Calculated properties

Calculations on K_Ba in orthorhombic InBiBa₂Se₅ (Cmc2₁, orthorhombic) (4a position (0, 0.13, 0.37), optimal growth conditions for forming this defect) with r²SCAN+rVV10 with HSE06 band edges (remark: further charges may be stable) yield a defect formation energy at mid-gap of 0.08 eV.

With r²SCAN with HSE06 band edges, we obtain for Se_As in cubic boron monoarsenide (F4̄3m, cubic) (in the growth environment that most promotes this defect) (remark: further charges may be stable) a defect formation energy at mid-gap of 1.62 eV.

With r²SCAN+rVV10 with HSE06 band edges, we obtain for O_I in α-beryllium diiodide (assuming phase equilibrium with the bulk decomposition products) (remark: further charges may be stable) a defect formation energy at mid-gap of 2.51 eV.

Calculations on S vacancy in AgHg2AlS4 (I-42m) (in the growth that favours it most) with r²SCAN with HSE06 band edges (remark: further charges may be stable) yield a defect formation energy at mid-gap of 1.27 eV.

With r²SCAN with HSE06 band edges, we obtain for Al on Zn's site in ZnSc2O4 (Fd-3m) (in the growth that favours it most) a defect formation energy at mid-gap of -0.18 eV.

With r²SCAN with HSE06 band edges, we obtain for Li_Zn in monoclinic RbZn₄B₃O₉ (P2/c, monoclinic) (4g (0.49, 0.15, 0.12), in the defect's most favourable growth limit) (remark: further charges may be stable) a defect formation energy at mid-gap of 0.17 eV.

With r²SCAN with HSE06 band edges, we obtain for Zn_In in stannite InZn₂CuSe₄ (in the growth environment that most promotes this defect) (remark: further charges may be stable) a defect formation energy at mid-gap of 0.20 eV.

Calculations on O_As in tetragonal Ga₃AgAs₂Se₂ (P4̄m2, tetragonal) (in the growth environment that most promotes this defect) with r²SCAN with HSE06 band edges yield a defect formation energy at mid-gap of 2.28 eV.

With r²SCAN+rVV10 with HSE06 band edges, we obtain for Va_Ta in orthorhombic Ta₂Sb₂S₇ (Imm2, orthorhombic) (2a position (0, 0, 0), optimal growth conditions for forming this defect) (remark: further charges may be stable) a defect formation energy at mid-gap of 1.33 eV.

Calculations on N on S's site in Mg3SeS2 (Immm) (in the growth that favours it most) with r²SCAN with HSE06 band edges (remark: further charges may be stable) yield a defect formation energy at mid-gap of 1.14 eV.

Calculations on Cr_Sn in orthorhombic SnAu₂BaS₄ (C222₁, orthorhombic) (in the growth environment that most promotes this defect) with r²SCAN+rVV10 with HSE06 band edges (remark: further charges may be stable) yield a defect formation energy at mid-gap of 1.28 eV.

With r²SCAN+rVV10 with HSE06 band edges, we obtain for N on Se's site in WMoSe2S2 (P-6m2) (in the growth that favours it most) a defect formation energy at mid-gap of 1.23 eV.

Calculations on Oᵢ in monoclinic P₂Te₂O₉ (Cc, monoclinic) (in the growth environment that most promotes this defect) with r²SCAN with HSE06 band edges yield a defect formation energy at mid-gap of 2.25 eV.

Calculations on N_O in monoclinic WAlO₄ (C2/m, monoclinic) (4i, frac. coords. 0.39 0 0.22, growth conditions minimizing the defect's E_form) with r²SCAN with HSE06 band edges yield a defect formation energy at mid-gap of 1.08 eV.

Calculations on Li_Zn in tetragonal ordered Mg₀.₅Hg₀.₂₅Zn₀.₂₅S (I4̄2m, tetragonal) (in the growth environment that most promotes this defect) with r²SCAN with HSE06 band edges yield a defect formation energy at mid-gap of 0.40 eV.

Calculations on Mg on In's site in Sc3InS6 (R3) (in the growth that favours it most) with r²SCAN with HSE06 band edges yield a defect formation energy at mid-gap of 0.24 eV.

Calculations on As_Sb in half-Heusler RuVSb (F4̄3m, cubic) (in the growth environment that most promotes this defect) with r²SCAN with HSE06 band edges yield a defect formation energy at mid-gap of 0.33 eV.

Calculations on Va_Ti in orthorhombic TiGeO₄ (Cmmm, orthorhombic) (in the growth environment that most promotes this defect) with r²SCAN with HSE06 band edges yield a defect formation energy at mid-gap of 5.95 eV.

Calculations on Li_Cu in tetragonal CuLiO (I4/mmm, tetragonal) (in the growth environment that most promotes this defect) with r²SCAN with HSE06 band edges yield a defect formation energy at mid-gap of 0.36 eV.

Calculations on Y_Cu in monoclinic CuYSe₂ (C2/m, monoclinic) (in the growth environment that most promotes this defect) with r²SCAN with HSE06 band edges (remark: further charges may be stable) yield a defect formation energy at mid-gap of 3.31 eV.

With r²SCAN with HSE06 band edges, we obtain for C_O in monoclinic AgIrS₂O₈ (C2/m, monoclinic) (8j site at (0.02, 0.26, 0.29), most favorable growth conditions for the defect) a defect formation energy at mid-gap of 4.54 eV.

With r²SCAN with HSE06 band edges, we obtain for vanadium incorporated on the uranium sublattice in orthorhombic uranyl dichloride (Pnma, orthorhombic) (assuming phase equilibrium with the bulk decomposition products) a defect formation energy at mid-gap of 2.69 eV.

Calculations on K on Ba's site in Ba4In2Te2Se5 (P4/mbm) (site 4e at 0 0 0.29, in the growth that favours it most) with r²SCAN+rVV10 with HSE06 band edges (remark: further charges may be stable) yield a defect formation energy at mid-gap of -0.07 eV.

With r²SCAN with HSE06 band edges, we obtain for Ba_Rb in orthorhombic ZnRb₂H₄ (Pnma, orthorhombic) (4c site (0.02, 0.25, 0.18), in equilibrium with the host's decomposition products) (remark: further charges may be stable) a defect formation energy at mid-gap of 0.60 eV.